DFT results

Calculations on Hf2NbTiO8 (P-42m) with GGA-PBE yield a cell volume of 129.8 Å³, a number of formula units Z of 1 and a volume per atom of 10.82 Å³.

With r²SCAN, we obtain for Ti2WB2 (Cmmm) a cell volume of 115.3 Å³ and a number of formula units Z of 2.

With r²SCAN, we obtain for LiCd4F10 (C2/m) a cell volume of 371.4 Å³ and a number of formula units Z of 2.

Calculations on HfNiCuAl (P-6m2) with r²SCAN yield a cell volume of 116.6 Å³, a number of atoms in the cell of 8 and a volume per atom of 14.58 Å³.

Calculations on Sc3Sn (Pm-3m) with r²SCAN yield a cell volume (4 atoms) of 91.67 Å³.

With GGA-PBEsol, we obtain for Sc2CuAg3Al6 (P-6m2) a cell volume of 205.2 Å³ and a number of atoms in the cell of 12.

With r²SCAN, we obtain for TiAg3 (P4/nmm) a cell volume of 137.7 Å³ and a number of atoms in the cell of 8.

With HSE, we obtain for Al2V2O7 (C2/c) a cell volume of 502.0 Å³ and a number of formula units Z of 4.

With r²SCAN+rVV10, we obtain for Li2Sc2O (Fd-3m) a cell volume (Z = 8) of 835.2 Å³.

Calculations on Ba4Hg5O8I2 (P-1) with r²SCAN yield a cell volume of 479.2 Å³ and a number of atoms in the cell of 19.

Calculations on In4P3Te (Pm-3m) with GGA-PBEsol yield a cell volume (8 atoms) of 180.0 Å³ and a volume per atom of 22.50 Å³.

With r²SCAN, we obtain for RuSiAsP (Pmc21) a cell volume (Z = 4) of 262.2 Å³.

Calculations on Mn5Al (C2/m) with r²SCAN yield a cell volume (Z = 2) of 172.8 Å³.

Calculations on Fr2CuAgS3O (Cm) with HSE yield a cell volume of 558.3 Å³, a number of formula units Z of 2 and a volume per atom of 34.89 Å³.

Calculations on LiAlVN3 (Cc) with r²SCAN yield a cell volume of 264.0 Å³, a number of atoms in the cell of 24 and a volume per atom of 11.00 Å³.

Calculations on Ag2Cu3Ge (R-3m) with GGA-PBEsol yield a cell volume (hexagonal axes) of 248.1 Å³ and a number of atoms in the cell of 18.

Calculations on NbCuGeSi (P4/nmm) with r²SCAN yield a cell volume of 116.5 Å³, a number of atoms in the cell of 8 and a volume per atom of 14.56 Å³.

With HSE, we obtain for distrontium cerium oxide (Sr2CeO4) (Pbam) a cell volume (14 atoms) of 227.1 Å³ and a volume per atom of 16.22 Å³.

Calculations on CaRhSi2 (Cmcm) with r²SCAN yield a cell volume of 290.4 Å³, a number of formula units Z of 4 and a volume per atom of 18.15 Å³.

With SevenNet-l3i5 (machine-learned potential), we obtain for Au3Bi2PS6 (P-3m1) a cell volume (12 atoms) of 246.5 Å³.

Calculations on BiSbGeO5 (Cm) with MACE-MPA-0 (machine-learned potential) yield a cell volume (Z = 4) of 489.6 Å³.

With rigid-ion Morse (force field), we obtain for Ba3ZrTi2O9 (P-3m1) a cell volume (15 atoms) of 201.3 Å³.

With r²SCAN+rVV10, we obtain for polar orthorhombic zirconium(IV) oxide a cell volume (12 atoms) of 135.7 Å³ and a volume per atom of 11.31 Å³.

With rev-vdW-DF2, we obtain for PdNb2S6 (C2/m) a cell volume (Z = 2) of 344.5 Å³ and a volume per atom of 19.14 Å³.